Computed values

Q: What does r²SCAN give for GeTa2O6 (Cc)?
A: The hole mass (at 44° from the normal to the ab plane) is 1.1 m_e, the hole mass (at 44° from a) is 4.4 m_e and the hole mass (along b) is 8.7 m_e.

Task: estimate the r²SCAN result for Sr6HoScB6O18 (R-3).
Answer: hole mass (in the ab plane) 11 m_e and hole mass (along c) 6.1 m_e

Task: estimate the r²SCAN+rVV10 result for ordered CsYSe0.5S1.5 (P3m1).
Answer: hole mass (in the ab plane) 0.68 m_e

Q: What does r²SCAN+U+rVV10 give for MoCr2O8 (Cmm2)?
A: The hole mass (along a) is 4.4 m_e and the hole mass (along c) is 26 m_e.